DFT results

Task: estimate the r²SCAN+rVV10 shifted to the HSE06 gap result for C12H8CuN4S2 (C2/c).
Answer: refractive index at long wavelengths 1.88, electronic permittivity 3.53, refractive index at 589 nm 1.94, birefringence at long wavelengths 0.399, birefringence at 589 nm 0.434 and Abbe number 17